Q: What does r²SCAN give for tetragonal Ti2GeO6 (space group I4/m, tetragonal)?
A: The volume of the conventional unit cell (Z = 8) is 792.0 Å³.

Q: What does GGA-PBEsol give for monoclinic Al2GaN3 (space group Cm, monoclinic)?
A: The unit-cell volume is 258.3 Å³ and the number of formula units Z is 4.

Q: What does optB88-vdW give for hexagonal GaBNP (space group P-6m2, hexagonal)?
A: The unit cell volume is 62.57 Å³ and the number of atoms in the cell is 4.

Task: estimate the r²SCAN result for tetragonal KFeCoP2 (space group I-4m2, tetragonal).
Answer: conventional cell volume (Z = 2) 179.8 Å³ and volume per atom 17.98 Å³

Q: What does GGA-PBEsol give for hexagonal Na2AgAuS2 (space group P-6m2, hexagonal)?
A: The unit cell volume is 122.0 Å³, the number of atoms in the cell is 6 and the volume per atom is 20.34 Å³.

Q: What does GGA-PBEsol give for orthorhombic Cu4Hg2SiGeS8 (space group Amm2, orthorhombic)?
A: The conventional cell volume is 617.4 Å³, the number of formula units Z is 2 and the volume per atom is 19.29 Å³.

Q: What does r²SCAN give for monoclinic BaReOs3Si4 (space group Pm, monoclinic)?
A: The unit cell volume (Z = 2) is 315.4 Å³.

Task: estimate the PET-OMat-S+D3(BJ) (machine-learned potential) result for cubic ordered Mg0.25Zn0.75Te (space group P-43m, cubic).
Answer: volume of the unit cell (8 atoms) 235.0 Å³ and volume per atom 29.37 Å³

Task: estimate the r2SCAN+D3(BJ) result for monoclinic C6H4S4 (space group P21/c, monoclinic).
Answer: volume of the conventional unit cell 759.2 Å³ and number of formula units Z 4

Q: What does SOGGA11 give for Fe5CoSi2 (space group P-4m2)?
A: The conventional cell volume (8 atoms) is 91.39 Å³.

Q: What does r2SCAN+U give for trigonal Cs9K3Mn2W4O24 (space group P-3m1, trigonal)?
A: The volume of the conventional unit cell is 899.2 Å³, the number of formula units Z is 1 and the volume per atom is 21.41 Å³.

Task: estimate the GGA-PBEsol result for tetragonal Co8BN (space group P-42m, tetragonal).
Answer: conventional cell volume (10 atoms) 102.3 Å³

Task: estimate the SevenNet-l3i5 (machine-learned potential) result for Ga2PSb (space group P3m1).
Answer: conventional cell volume 397.8 Å³ and number of formula units Z 4

Q: What does r2SCAN+rVV10 give for C9H9N (space group P21/c)?
A: The volume of the conventional unit cell (76 atoms) is 706.0 Å³ and the volume per atom is 9.290 Å³.

Q: What does GGA-PBE give for tetragonal LaYBi2Se4 (space group P4/mmm, tetragonal)?
A: The volume of the conventional unit cell (Z = 1) is 228.8 Å³.

Q: What does HSE give for Au3AgNi2 (space group P4/mmm) (remark: doubtful: the cell isn't fully relaxed)?
A: The cell volume V (6 atoms) is 93.70 Å³.

Task: estimate the r²SCAN result for tetragonal Fe4Pt4Ni (space group I4/mmm, tetragonal).
Answer: unit cell volume (18 atoms) 245.3 Å³

Task: estimate the BEEF-vdW result for NaRhSe2 (space group R-3m).
Answer: unit cell volume (hexagonal axes, 12 atoms) 253.1 Å³ and volume per atom 21.09 Å³

Task: estimate the PET-OMAD-S (machine-learned potential) result for tetragonal Ti2MoAl (space group P42/mmc, tetragonal).
Answer: volume of the unit cell 123.9 Å³ and number of atoms in the cell 8

Q: What does PET-MAD-S 1.6 (machine-learned potential) give for tetragonal K2PbBr6 (space group P4/mnc, tetragonal)?
A: The cell volume V is 613.3 Å³ and the number of formula units Z is 2.

Q: What does r²SCAN give for Hf3Pd3CuAu2In3 (space group Imm2)?
A: The unit cell volume (24 atoms) is 427.8 Å³.

Task: estimate the r²SCAN result for monoclinic BaSe2Te (space group Cc, monoclinic) (remark: doubtful: it relaxed to a cell whose proportions differ from the given one's by over 8%).
Answer: unit-cell volume (16 atoms) 612.1 Å³ and volume per atom 38.25 Å³

Task: estimate the rVV10 result for Ge2SSe (space group P21/c).
Answer: unit-cell volume 381.7 Å³ and number of formula units Z 4

Q: What does HSE give for MnCo4Tl2In (space group Pmmm) (remark: doubtful: the cell isn't fully relaxed)?
A: The unit cell volume (Z = 1) is 138.0 Å³.

Q: What does PET-OMAD-S (machine-learned potential) give for TaMoAs2 (space group Imm2)?
A: The volume of the conventional unit cell is 131.5 Å³, the number of formula units Z is 2 and the volume per atom is 16.43 Å³.

Q: What does N12 give for cubic Rb2NaAsF6 (space group Fm-3m, cubic)?
A: The conventional cell volume (Z = 4) is 644.1 Å³.

Q: What does r2SCAN+rVV10 give for monoclinic K2LaAcS4 (space group P2/m, monoclinic)?
A: The unit-cell volume (8 atoms) is 237.4 Å³.

Task: estimate the r2SCAN+rVV10 result for Tl2AgBiCl6 (space group P21/c).
Answer: volume of the unit cell (Z = 2) 562.6 Å³ and volume per atom 28.13 Å³

Q: What does r2SCANh give for orthorhombic alumina (space group Pbcn, orthorhombic)?
A: The unit cell volume is 164.8 Å³ and the number of atoms in the cell is 20.

Task: estimate the HSEsol result for triclinic CsInSn2Se6 (space group P1, triclinic).
Answer: unit cell volume (10 atoms) 318.3 Å³

Q: What does r2SCAN+rVV10 give for monoclinic manganese chromate (space group P21/c, monoclinic)?
A: The unit cell volume is 110.6 Å³ and the number of formula units Z is 2.

Q: What does MS2 give for hexagonal YZnGa (space group P63mc, hexagonal)?
A: The volume of the conventional unit cell is 117.7 Å³ and the number of atoms in the cell is 6.